{"compound": "CoNi2F6", "space_group": "No. 136", "method": "PBE+U", "cell volume (Z = 2) [Å³]": 210.1}
{"compound": "LiBiOTe", "space_group": "No. 129", "method": "HSE06", "conventional cell volume (Z = 2) [Å³]": 160.6}
{"compound": "AgCrSbS4", "space_group": "No. 74", "method": "r2SCAN", "volume of the unit cell [Å³]": 584.9, "number of atoms in the cell": 28}
{"compound": "SmAlO3 (samarium aluminate)", "space_group": "No. 62", "method": "rVV10", "unit cell volume [Å³]": 217.4, "number of atoms in the cell": 20}
{"compound": "BaSnO3 (barium stannate)", "space_group": "No. 63", "method": "rigid-ion Morse (force field)", "unit cell volume (Z = 12) [Å³]": 880.3}
{"compound": "Na2ScO6Br", "space_group": "R-3", "method": "rVV10", "conventional cell volume (hexagonal axes) [Å³]": 340.7, "number of atoms in the cell": 30, "volume per atom [Å³]": 11.36}
{"compound": "CrGe4", "space_group": "P-3m1", "method": "r2SCAN", "unit cell volume [Å³]": 1683, "number of atoms in the cell": 80, "volume per atom [Å³]": 21.04}
{"compound": "BaCdGa", "space_group": "No. 194", "method": "PBEsol", "unit cell volume (Z = 2) [Å³]": 174.1}
{"compound": "AlSb", "space_group": "R-3m", "method": "PBEsol", "cell volume V (hexagonal axes, Z = 3) [Å³]": 133.6}
{"compound": "EuZn", "space_group": "No. 221", "method": "r2SCAN", "unit cell volume [Å³]": 51.44, "number of atoms in the cell": 2}
{"compound": "ZrPt2S3Se3", "space_group": "No. 156", "method": "r²SCAN+D3(BJ)", "unit cell volume [Å³]": 192.1, "number of formula units Z": 1}
{"compound": "W3ReS8", "space_group": "P-6m2", "method": "PBE+D3(BJ)", "volume of the conventional unit cell [Å³]": 207.1, "number of atoms in the cell": 12, "volume per atom [Å³]": 17.26}
{"compound": "Na4H8InBO8Cl2", "space_group": "No. 115", "method": "SevenNet-l3i5 (machine-learned potential)", "volume of the conventional unit cell (Z = 1) [Å³]": 292.1, "volume per atom [Å³]": 12.17}
{"compound": "Al2B2PAs3", "space_group": "P1", "method": "PET-MAD-S 1.6 (machine-learned potential)", "unit cell volume (Z = 1) [Å³]": 140.5}
{"compound": "Lu2TaNbO8", "space_group": "No. 3", "method": "PBEsol", "cell volume V (12 atoms) [Å³]": 140.7}
{"compound": "GeSc2S4", "space_group": "No. 66", "method": "PET-OMAD-S (machine-learned potential)", "unit cell volume (Z = 4) [Å³]": 558.7}